First-principles data

tetragonal CuCd2GaSe4 (space group I-4) | DFT-r2SCAN | average volume per atom: 25.1 A^3/atom
AgAu3O4 (space group P1) | DFT-PBEsol | average volume per atom: 15.6 A^3/atom
trigonal Mg7Au2Ga (space group P3m1) | DFT-r2SCAN | real dielectric function ε1(633 nm): -3.3 | Im(ε) at 633 nm: 27
monoclinic FeNi3Pd6 (space group P2_1/m) | DFT-r2SCAN | bare plasma frequency ωpl: 4.60 eV | Fermi velocity vF (rms): 3.92 ×10⁵ m/s | interconnect figure of merit ρλ: 14.5 ×10⁻¹⁶ Ω m² | plasma frequency along the direction where it is lowest: 4.46 eV | largest intraband plasma frequency: 4.71 eV | electrical resistivity times electron mean free path (ρ·λ) for transport along the best axis: 14.0 ×10⁻¹⁶ Ω m²